Calculations on Co2IrAg [Pmm2] with MACE-MPA-0 (machine-learned potential) yield a volume of the unit cell (4 atoms) of 55.54 Å³.
Calculations on Al<sub>3</sub>Sc<sub>2</sub>SiGe [P-1, no. 2] with PET-OMat-S (machine-learned potential) yield a volume of the unit cell of 245.2 Å³ and a number of formula units Z of 2.
Calculations on Nb<sub>16</sub>CuBa<sub>7</sub>O<sub>48</sub> [P1, no. 1] with r2SCANh yield a volume of the unit cell (72 atoms) of 997.9 Å³.
Calculations on BeMg4Se3Te2 [Imm2] with DFT-LDA yield a volume of the unit cell of 519.7 Å³ and a number of atoms in the cell of 20.
With r2SCAN meta-GGA, we obtain for Zn<sub>2</sub>Cd<sub>2</sub>MgO<sub>5</sub> [R3m, no. 160] a volume of the unit cell (hexagonal axes) of 403.6 Å³ and a number of formula units Z of 3.
Calculations on PbSrH<sub>4</sub> [P4/nmm, no. 129] with r2SCAN+D3(BJ) yield a volume of the unit cell (Z = 2) of 174.9 Å³ and a volume per atom of 14.57 Å³.
Calculations on Lu2Pd2Si [P4/mbm] with PET-OMat-S (machine-learned potential) yield a volume of the unit cell (10 atoms) of 196.1 Å³ and a volume per atom of 19.61 Å³.
Calculations on potassium cuprate(III) [P4/mbm, no. 127] with r2SCAN+U yield a volume of the unit cell of 111.5 Å³ and a number of formula units Z of 2.
With DFT (PBEsol), we obtain for Ag2MnSiS4 [I-42m] a volume of the unit cell of 328.0 Å³ and a number of atoms in the cell of 16.
Calculations on Na3CuAgAuC6 [Cm] with r2SCAN meta-GGA yield a volume of the unit cell (Z = 2) of 426.9 Å³.
With PBE+D3, we obtain for α-cristobalite germanium oxide a volume of the unit cell (12 atoms) of 179.0 Å³.
With PBE+D3(BJ), we obtain for cubic cesium lead tribromide a volume of the unit cell of 210.0 Å³ and a number of atoms in the cell of 5.
Calculations on boron antimonide [F-43m, no. 216] with r2SCAN meta-GGA yield a volume of the unit cell (8 atoms) of 144.7 Å³.
Calculations on BaSrSbVO6 [Pm] with DFT (PBEsol) yield a volume of the unit cell (10 atoms) of 164.4 Å³.
With r2SCAN meta-GGA, we obtain for GeSiO<sub>4</sub> [I-4, no. 82] a volume of the unit cell of 183.2 Å³ and a number of formula units Z of 2.
With r2SCAN+rVV10, we obtain for Ga<sub>2</sub>GeSb [I-42d, no. 122] a volume of the unit cell of 407.2 Å³, a number of atoms in the cell of 16 and a volume per atom of 25.45 Å³.
Calculations on ZnFr<sub>4</sub>P<sub>2</sub> [R-3m, no. 166] with HSE06 hybrid DFT yield a volume of the unit cell (hexagonal axes, Z = 3) of 960.4 Å³.
Calculations on PtHf<sub>3</sub>S<sub>7</sub>Se [P3m1, no. 156] with HSE06+D3(BJ) yield a volume of the unit cell (Z = 1) of 243.4 Å³ and a volume per atom of 20.28 Å³.
Calculations on Zr<sub>5</sub>TlB<sub>8</sub>Bi [P3m1, no. 156] with r2SCAN+rVV10 yield a volume of the unit cell of 399.9 Å³, a number of formula units Z of 2 and a volume per atom of 13.33 Å³.
With DFT (PBEsol), we obtain for AcLa2O4Br [P4/mmm] a volume of the unit cell of 160.7 Å³ and a number of formula units Z of 1.
Calculations on In<sub>8</sub>N<sub>5</sub>As<sub>3</sub> [Pm, no. 6] with DFT (PBE) yield a volume of the unit cell (16 atoms) of 324.0 Å³.
Calculations on SnCSi<sub>6</sub> [R3m, no. 160] with PET-MAD-S 1.6 (machine-learned potential) yield a volume of the unit cell (hexagonal axes) of 449.2 Å³ and a number of formula units Z of 3.
Calculations on beta-gallium(II) selenide with PBEsol+D3(BJ) yield a volume of the unit cell of 190.4 Å³ and a number of atoms in the cell of 8.
Calculations on Ga<sub>3</sub>Al<sub>5</sub>N<sub>8</sub> [C222, no. 21] with r2SCAN meta-GGA yield a volume of the unit cell of 277.8 Å³ and a number of formula units Z of 2.
With SG4, we obtain for Ag<sub>6</sub>Si [C2/m, no. 12] a volume of the unit cell (Z = 2) of 228.6 Å³ and a volume per atom of 16.33 Å³.
Calculations on SnRbF<sub>3</sub> [R3m, no. 160] with r2SCAN meta-GGA yield a volume of the unit cell (hexagonal axes) of 321.8 Å³, a number of formula units Z of 3 and a volume per atom of 21.45 Å³.
Calculations on AgGdO<sub>2</sub> [R-3m, no. 166] with MACE-MPA-0 (machine-learned potential) yield a volume of the unit cell (hexagonal axes, 12 atoms) of 212.8 Å³.
With r2SCAN meta-GGA, we obtain for AgCaTe<sub>2</sub> [C2, no. 5] a volume of the unit cell of 964.8 Å³ and a number of atoms in the cell of 32.
Calculations on IrKSe<sub>2</sub> [R-3m, no. 166] with optB88-vdW yield a volume of the unit cell (hexagonal axes) of 275.6 Å³ and a number of atoms in the cell of 12.
Calculations on vulcanite CuTe [Pmmn] with DFT-LDA yield a volume of the unit cell (Z = 2) of 85.11 Å³.
With DFT (PBEsol), we obtain for ordered Zn<sub>0.75</sub>Mg<sub>0.25</sub>S [Cmmm, no. 65] a volume of the unit cell (16 atoms) of 259.5 Å³.
Calculations on Al<sub>2</sub>Zn<sub>2</sub>Ca [Fmmm, no. 69] with HSE12 yield a volume of the unit cell (20 atoms) of 389.8 Å³.